## ordered Ba0.5Sr0.5C2 in C2
DFT (r2SCAN) results
heat of formation: -0.1 eV atom⁻¹

## W2MoNi in Fm-3m
DFT (r2SCAN) results
heat of formation: 0.3 eV atom⁻¹

## Ga2TeSe2 in I4_1md
DFT (r2SCAN) results
heat of formation: -0.6 eV atom⁻¹

## PbGa2Al3TaO11 in P6_3mc
DFT (r2SCAN) results
heat of formation: -2.7 eV atom⁻¹

## Al3BP3Sb in P3m1
OFR2 results
heat of formation: -0.2 eV atom⁻¹

## C18H10Cl2N2O4 in P2_1/c
r2SCAN+rVV10 results
heat of formation: -0.2 eV atom⁻¹

## LiPaCl5 (lithium protactinium chloride) in C2/c
r2SCAN+rVV10 results
heat of formation: -2.2 eV atom⁻¹

## HfIr7 intermetallic in Fm-3m
DFT (LDA) results
heat of formation: -0.4 eV atom⁻¹